Simulation summary

According to DFT-PBE, Zr5Si3B [P6_3/mcm] has a unit cell volume (Z = 2) of 315.9 Å³.
According to DFT-r2SCAN, NaMoO3 [Pnma] has a unit cell volume (20 atoms) of 226.4 Å³.
According to DFT-r2SCAN, IrPtP [F-43m] has a unit cell volume (12 atoms) of 177.1 Å³.
According to PET-OMAD-S (machine-learned potential), TiPdGe [F-43m] has a unit cell volume of 203.5 Å³ and a number of atoms in the cell of 12.
According to DFT-r2SCAN, Na9Ir8O24 [R-3] has a unit cell volume (hexagonal axes, 123 atoms) of 1524 Å³.
At the PET-OMAD-S+D3(BJ) (machine-learned potential) level, La2SnBr2 [R-3m] shows a unit cell volume (hexagonal axes) of 485.6 Å³, a number of formula units Z of 3 and a volume per atom of 32.38 Å³.
According to DFT-r2SCAN, RbBaZrNbO6 [P4/nmm] has a unit cell volume of 281.6 Å³ and a number of formula units Z of 2.
At the DFT-r2SCAN level, VAl12 [Im-3] shows a unit cell volume (Z = 2) of 425.9 Å³.
At the MACE-MPA-0 (machine-learned potential) level, ScTiCo4Al2 [P4/mmm] shows a unit cell volume (8 atoms) of 102.7 Å³ and a volume per atom of 12.84 Å³.
At the DFT-r2SCAN level, Ag3Cd [P4/mmm] shows a unit cell volume (Z = 1) of 72.08 Å³.
At the r2SCAN+rVV10 level, RhNi3Al4 [P4/mmm] shows a unit cell volume of 96.47 Å³ and a number of formula units Z of 1.
At the GFN1-xTB (tight binding) level, In5P4As [R3m] shows a unit cell volume (hexagonal axes, 30 atoms) of 806.0 Å³.
At the DFT-r2SCAN level, Na3GeTaSi3O12 [Cc] shows a unit cell volume (80 atoms) of 972.0 Å³.
At the DFT-PBEsol level, LiCaScF6 [P3] shows a unit cell volume (9 atoms) of 94.29 Å³.
At the DFT-PBE level, SnSi9 [I-4] shows a unit cell volume of 433.5 Å³, a number of formula units Z of 2 and a volume per atom of 21.67 Å³.
According to SCAN+rVV10, NaTlS2 [P-6m2] has a unit cell volume (Z = 1) of 106.6 Å³.
According to MACE-MPA-0 (machine-learned potential), Sc6InN7 [Immm] has a unit cell volume (Z = 2) of 327.1 Å³.
According to DFT-r2SCAN, KLi6TaO6 [R-3m] has a unit cell volume (hexagonal axes) of 417.5 Å³ and a number of atoms in the cell of 42.
At the DFT-r2SCAN level, Li3TeF [Pm-3m] shows a unit cell volume (Z = 1) of 73.95 Å³.
According to HSEsol, Na2PdS2 [Cmc2_1] has a unit cell volume of 390.9 Å³ and a number of atoms in the cell of 20.
According to r2SCAN+rVV10, Cs2Te [Pnma] has a unit cell volume of 583.0 Å³ and a number of formula units Z of 4.
At the PET-OMat-S (machine-learned potential) level, Sb [Pm-3m] shows a unit cell volume of 29.61 Å³ and a number of atoms in the cell of 1.
At the DFT-r2SCAN level, CaDy4Zn5 [P4/mmm] shows a unit cell volume (Z = 1) of 226.2 Å³.
According to DFT-r2SCAN, Zn4S3Se [P-43m] has a unit cell volume of 161.5 Å³ and a number of formula units Z of 1.